- Y-Ni-Cu compound YNi2Cu3 (#191): r²SCAN Y 4d projected DOS at the Fermi level (states/eV per Y atom) 0.50, Ni 3d projected DOS at the Fermi level (states/eV per Ni atom) 0.30, Cu 3d projected DOS at the Fermi level (states/eV per Cu atom) 0.10
- Nb2Ni2In (P4/mbm): r²SCAN Nb 4d projected DOS at the Fermi level (states/eV per Nb atom) 1.01, Ni 3d projected DOS at the Fermi level (states/eV per Ni atom) 0.52, In 5s projected DOS at the Fermi level (states/eV per In atom) 0.026, In 5p projected DOS at the Fermi level (states/eV per In atom) 0.082
- PtTe2I (C2/m): r2SCAN+rVV10 Pt 5d projected DOS at the Fermi level (states/eV per Pt atom) 0.12, Te 5s projected DOS at the Fermi level (states/eV per Te atom) 0.014, Te 5p projected DOS at the Fermi level (states/eV per Te atom) 0.46, I 5p projected DOS at the Fermi level (states/eV per I atom) 0.57
- Sc-Zr-Pt compound ScZr2Pt9 (#123): r²SCAN Sc 3d projected DOS at the Fermi level (states/eV per Sc atom) 0.049, Zr 4d projected DOS at the Fermi level (states/eV per Zr atom) 0.079, Pt 5d projected DOS at the Fermi level (states/eV per Pt atom) 0.34
- Cu-Ga compound CuGa5 (#140): r²SCAN Cu 3d projected DOS at the Fermi level (states/eV per Cu atom) 0.10, Ga 4s projected DOS at the Fermi level (states/eV per Ga atom) 0.095, Ga 4p projected DOS at the Fermi level (states/eV per Ga atom) 0.19
- Sr2ScTiO6 (strontium scandium titanium oxide) (#12): r²SCAN Sr 4d projected DOS at the Fermi level (states/eV per Sr atom) 0.042, Sc 3d projected DOS at the Fermi level (states/eV per Sc atom) 0.015, Ti 3d projected DOS at the Fermi level (states/eV per Ti atom) 0.012, O 2p projected DOS at the Fermi level (states/eV per O atom) 0.59
- Ba-Al compound BaAl2 (#74): r²SCAN Ba 5d projected DOS at the Fermi level (states/eV per Ba atom) 0.094, Al 3p projected DOS at the Fermi level (states/eV per Al atom) 0.091
- Y-Cu-Al compound Y3CuAl5 (#189): r²SCAN Y 4d projected DOS at the Fermi level (states/eV per Y atom) 0.66, Cu 3d projected DOS at the Fermi level (states/eV per Cu atom) 0.14, Al 3p projected DOS at the Fermi level (states/eV per Al atom) 0.31
- V-Cr-Mn-Ir compound VCrMnIr (#216): r²SCAN V 3d projected DOS at the Fermi level (states/eV per V atom) 0.84, Cr 3d projected DOS at the Fermi level (states/eV per Cr atom) 0.68, Mn 3d projected DOS at the Fermi level (states/eV per Mn atom) 0.20, Ir 5d projected DOS at the Fermi level (states/eV per Ir atom) 0.45
- Zr-Zn-In compound Zr2Zn3In3 (#47): r²SCAN Zr 4d projected DOS at the Fermi level (states/eV per Zr atom) 0.69, Zn 3d projected DOS at the Fermi level (states/eV per Zn atom) 0.008, In 5s projected DOS at the Fermi level (states/eV per In atom) 0.012, In 5p projected DOS at the Fermi level (states/eV per In atom) 0.14
- La-Pd-Au compound LaPd8Au4 (#139): r²SCAN La 5d projected DOS at the Fermi level (states/eV per La atom) 0.22, La 4f projected DOS at the Fermi level (states/eV per La atom) 0.014, Pd 4d projected DOS at the Fermi level (states/eV per Pd atom) 0.58, Au 5d projected DOS at the Fermi level (states/eV per Au atom) 0.22
- Heusler LaCu2In: r²SCAN La 5d projected DOS at the Fermi level (states/eV per La atom) 0.57, La 4f projected DOS at the Fermi level (states/eV per La atom) 0.053, Cu 3d projected DOS at the Fermi level (states/eV per Cu atom) 0.085, In 5s projected DOS at the Fermi level (states/eV per In atom) 0.010, In 5p projected DOS at the Fermi level (states/eV per In atom) 0.47
- Mn-Fe compound Mn13Fe2 (#2): r²SCAN Mn 3d projected DOS at the Fermi level (states/eV per Mn atom) 0.42, Fe 3d projected DOS at the Fermi level (states/eV per Fe atom) 0.29
- Cu-Au-Sn compound Cu5Au7Sn (#44): r²SCAN Cu 3d projected DOS at the Fermi level (states/eV per Cu atom) 0.099, Au 5d projected DOS at the Fermi level (states/eV per Au atom) 0.082, Sn 5s projected DOS at the Fermi level (states/eV per Sn atom) 0.052, Sn 5p projected DOS at the Fermi level (states/eV per Sn atom) 0.50
- NpPu2N3 (neptunium plutonium nitride) (#71): r²SCAN Np 6d projected DOS at the Fermi level (states/eV per Np atom) 0.11, Np 5f projected DOS at the Fermi level (states/eV per Np atom) 0.51, Pu 6d projected DOS at the Fermi level (states/eV per Pu atom) 0.21, Pu 5f projected DOS at the Fermi level (states/eV per Pu atom) 1.54, N 2p projected DOS at the Fermi level (states/eV per N atom) 0.021
- Sc3Mg2Pd3 (P63/mcm): r²SCAN Sc 3d projected DOS at the Fermi level (states/eV per Sc atom) 1.33, Pd 4d projected DOS at the Fermi level (states/eV per Pd atom) 0.14
- Rh-Cu-Zn compound RhCu6Zn (#187): r²SCAN Rh 4d projected DOS at the Fermi level (states/eV per Rh atom) 0.96, Cu 3d projected DOS at the Fermi level (states/eV per Cu atom) 0.14, Zn 3d projected DOS at the Fermi level (states/eV per Zn atom) 0.005
- Pd-Cu-In compound Pd2CuIn (#123): r²SCAN Pd 4d projected DOS at the Fermi level (states/eV per Pd atom) 0.12, Cu 3d projected DOS at the Fermi level (states/eV per Cu atom) 0.076, In 5s projected DOS at the Fermi level (states/eV per In atom) 0.089, In 5p projected DOS at the Fermi level (states/eV per In atom) 0.27
- Ca6Tc2N6H (#148): r²SCAN Ca 3d projected DOS at the Fermi level (states/eV per Ca atom) 0.33, Tc 4d projected DOS at the Fermi level (states/eV per Tc atom) 1.21, N 2p projected DOS at the Fermi level (states/eV per N atom) 0.20, H 1s projected DOS at the Fermi level (states/eV per H atom) 0.003
- Sc8C3OS3 (#166): r²SCAN Sc 3d projected DOS at the Fermi level (states/eV per Sc atom) 0.59, C 2p projected DOS at the Fermi level (states/eV per C atom) 0.060, O 2p projected DOS at the Fermi level (states/eV per O atom) 0.014, S 3p projected DOS at the Fermi level (states/eV per S atom) 0.044
- PdAuGa (P-62m): r²SCAN Pd 4d projected DOS at the Fermi level (states/eV per Pd atom) 0.12, Au 5d projected DOS at the Fermi level (states/eV per Au atom) 0.050, Ga 4s projected DOS at the Fermi level (states/eV per Ga atom) 0.074, Ga 4p projected DOS at the Fermi level (states/eV per Ga atom) 0.22
- ScPS (#129): r²SCAN Sc 3d projected DOS at the Fermi level (states/eV per Sc atom) 0.031, P 3p projected DOS at the Fermi level (states/eV per P atom) 0.15, S 3p projected DOS at the Fermi level (states/eV per S atom) 0.023
- Fe-Ir compound FeIr (#12): r²SCAN Fe 3d projected DOS at the Fermi level (states/eV per Fe atom) 0.76, Ir 5d projected DOS at the Fermi level (states/eV per Ir atom) 0.54
- Sc2Pd2Bi (P4/mbm): r²SCAN Sc 3d projected DOS at the Fermi level (states/eV per Sc atom) 0.76, Pd 4d projected DOS at the Fermi level (states/eV per Pd atom) 0.12, Bi 6s projected DOS at the Fermi level (states/eV per Bi atom) 0.047, Bi 6p projected DOS at the Fermi level (states/eV per Bi atom) 0.32
- ScZr2AuN (scandium zirconium gold nitride) (#123): r²SCAN Sc 3d projected DOS at the Fermi level (states/eV per Sc atom) 0.32, Zr 4d projected DOS at the Fermi level (states/eV per Zr atom) 0.51, Au 5d projected DOS at the Fermi level (states/eV per Au atom) 0.098, N 2p projected DOS at the Fermi level (states/eV per N atom) 0.037
- NaAgRhCl6 (sodium silver rhodium chloride) (#163): r²SCAN Ag 4d projected DOS at the Fermi level (states/eV per Ag atom) 0.47, Rh 4d projected DOS at the Fermi level (states/eV per Rh atom) 1.74, Cl 3p projected DOS at the Fermi level (states/eV per Cl atom) 0.38
- Ti3RhN (titanium rhodium nitride) (#221): r²SCAN Ti 3d projected DOS at the Fermi level (states/eV per Ti atom) 0.71, Rh 4d projected DOS at the Fermi level (states/eV per Rh atom) 0.59, N 2p projected DOS at the Fermi level (states/eV per N atom) 0.025
- Sc4Pd3Au2 (C2/m): r²SCAN Sc 3d projected DOS at the Fermi level (states/eV per Sc atom) 0.68, Pd 4d projected DOS at the Fermi level (states/eV per Pd atom) 0.15, Au 5d projected DOS at the Fermi level (states/eV per Au atom) 0.079
- Y-Zr-Co compound Y4ZrCo5 (#123): r²SCAN Y 4d projected DOS at the Fermi level (states/eV per Y atom) 0.39, Zr 4d projected DOS at the Fermi level (states/eV per Zr atom) 0.40, Co 3d projected DOS at the Fermi level (states/eV per Co atom) 0.21
- Sr-Ir-Pt-Ga compound SrIrPtGa2 (#129): r²SCAN Sr 4d projected DOS at the Fermi level (states/eV per Sr atom) 0.31, Ir 5d projected DOS at the Fermi level (states/eV per Ir atom) 0.45, Pt 5d projected DOS at the Fermi level (states/eV per Pt atom) 0.54, Ga 4s projected DOS at the Fermi level (states/eV per Ga atom) 0.067, Ga 4p projected DOS at the Fermi level (states/eV per Ga atom) 0.39
- Pd-Pt-Al compound PdPtAl (#62): r²SCAN Pd 4d projected DOS at the Fermi level (states/eV per Pd atom) 0.24, Pt 5d projected DOS at the Fermi level (states/eV per Pt atom) 0.27, Al 3p projected DOS at the Fermi level (states/eV per Al atom) 0.27
- TiTa2Ru5B2 (titanium tantalum ruthenium boride) (#127): r²SCAN Ti 3d projected DOS at the Fermi level (states/eV per Ti atom) 0.18, Ta 5d projected DOS at the Fermi level (states/eV per Ta atom) 0.32, Ru 4d projected DOS at the Fermi level (states/eV per Ru atom) 0.19, B 2p projected DOS at the Fermi level (states/eV per B atom) 0.077